First-principles data

compound; space group; theory; remark; result
ordered GeSe0.5S0.5; R3m; r2SCAN with spin–orbit coupling; The undoped crystal's own electrons and holes change the coefficient by 10 μV/K or more up to 10¹⁹ per cm³ at 600 K and up to 10²⁰ at 900 K, and the second set's often at heavier doping and lower temperature too. Those values, of which some even have their sign reversed, hang on the gap, and on giving electrons and holes the same relaxation time. r2SCAN usually makes a gap too narrow. HSE06 gives these bands a gap of 0.64 eV; "Seebeck coefficient along a at zero doping and T = 300 K -525 μV/K; Seebeck coefficient along a at zero doping and T = 600 K -313 μV/K; Seebeck coefficient along a at zero doping and T = 900 K -237 μV/K; undoped thermopower at 600 K with ∇T along c 145 μV/K; undoped thermopower at 900 K with ∇T along c 104 μV/K"
MoTe2; P-6m2; r2SCAN with spin–orbit coupling; The undoped crystal's own electrons and holes change the coefficient by 10 μV/K or more up to 10¹⁹ per cm³ at 900 K, and the second set's often at heavier doping and lower temperature too. Those values hang on the gap, and on giving electrons and holes the same relaxation time. r2SCAN usually makes a gap too narrow. HSE06 gives these bands a gap of 1.17 eV; "S_undoped(600 K) -288 μV/K; S_undoped(900 K) -185 μV/K"
ordered In0.875Ga0.125P; F-43m; HSE06 with spin–orbit coupling; -; S_undoped(900 K) -446 μV/K
Ba3Li4Sb4; Immm; r2SCAN with spin–orbit coupling; The undoped crystal's own electrons and holes change the coefficient by 10 μV/K or more up to 10²⁰ per cm³ at 300 K, up to 10²⁰ at 600 K and up to 10²⁰ at 900 K, and the second set's often at heavier doping and lower temperature too. Those values, of which some even have their sign reversed, hang on the overlap, and on giving electrons and holes the same relaxation time. r2SCAN can close a real gap. HSE06 gives these bands a gap of 0.02 eV; "undoped thermopower at room temperature with ∇T along c 170 μV/K; undoped thermopower at 600 K with ∇T along c 202 μV/K; undoped thermopower at 900 K with ∇T along c 211 μV/K"